DFT results

SrAgSn3 (space group I4mm) by r2SCAN+rVV10 → conventional cell volume (Z = 2) 276.4 Å³
Th<sub>5</sub>Ge<sub>4</sub>As (space group Immm) by r²SCAN → unit cell volume (20 atoms) 562.4 Å³, volume per atom 28.12 Å³
LuRu3B2 (space group P6/mmm) by r²SCAN → volume of the unit cell (6 atoms) 77.22 Å³
CaGa<sub>2</sub>Te<sub>4</sub> (space group I-4) by r²SCAN → unit cell volume 480.2 Å³, number of atoms in the cell 14
InB2N3 (space group P-6m2) by PBE+D3(BJ) → unit cell volume 139.7 Å³, number of atoms in the cell 12, volume per atom 11.64 Å³
C15 ZrZn<sub>2</sub> by PBE → unit-cell volume (Z = 8) 404.9 Å³, volume per atom 16.87 Å³
ScCuAl2 (space group C2/m) by optPBE-vdW → unit cell volume 132.8 Å³, number of formula units Z 2, volume per atom 16.59 Å³
Rb<sub>2</sub>ReClF<sub>5</sub> (space group I4mm) by r²SCAN → conventional cell volume (Z = 2) 359.5 Å³
Pt2AgCu4 (space group R3m) by r²SCAN → volume of the unit cell (hexagonal axes, Z = 3) 286.0 Å³, volume per atom 13.62 Å³
Ba3Mo2O7 (space group I4/mmm) by PBEsol → unit cell volume (Z = 2) 343.8 Å³
HgTe (space group F-43m) by PET-OMat-S+D3(BJ) (machine-learned potential) → volume of the conventional unit cell (8 atoms) 281.4 Å³
Mo<sub>2</sub>ZnN (space group P6<sub>3</sub>/mmc) by r²SCAN → volume of the unit cell 100.6 Å³, number of atoms in the cell 8
FeAu<sub>2</sub>Ga (space group Fm-3m) by r²SCAN (remark: not the ground state) → volume of the unit cell (16 atoms) 252.9 Å³, volume per atom 15.81 Å³
MnCr<sub>2</sub>Se<sub>6</sub> (space group C2/m) by r2SCAN+rVV10 → volume of the unit cell 368.3 Å³, number of formula units Z 2, volume per atom 20.46 Å³
Fe<sub>3</sub>CoNi<sub>2</sub>Sn<sub>6</sub> (space group Cmmm) by MACE-MPA-0 (machine-learned potential) → conventional cell volume (24 atoms) 422.2 Å³
GeSi<sub>3</sub>O<sub>8</sub> (space group R3m) by PBE → volume of the unit cell (hexagonal axes, 36 atoms) 656.3 Å³, volume per atom 18.23 Å³
LiYMg<sub>18</sub>Se<sub>20</sub> (space group P3m1) by r2SCAN+rVV10 → unit cell volume (40 atoms) 828.0 Å³, volume per atom 20.70 Å³
Ti<sub>2</sub>ZnN (space group P6<sub>3</sub>/mmc) by r²SCAN → unit-cell volume (8 atoms) 104.0 Å³
kieserite-type H₂CoSeO₅ by PBE → unit-cell volume 400.6 Å³, number of atoms in the cell 36, volume per atom 11.13 Å³
Be2Si2Sb3P (space group C2) by r2SCAN+rVV10 → conventional cell volume 354.9 Å³, number of atoms in the cell 16
Hf<sub>2</sub>TiO<sub>6</sub> (space group P-3m1) by r²SCAN → volume of the unit cell 92.41 Å³, number of atoms in the cell 9, volume per atom 10.27 Å³
ReFeNi<sub>2</sub> (space group P4/mmm) by r²SCAN → unit cell volume (4 atoms) 47.08 Å³
W<sub>3</sub>Mo (space group Ama2) by PBEsol → cell volume 253.5 Å³, number of atoms in the cell 16
MgCu<sub>2</sub>SnTe<sub>3</sub>Se (space group Cm) by HSE06 → unit-cell volume (Z = 2) 458.4 Å³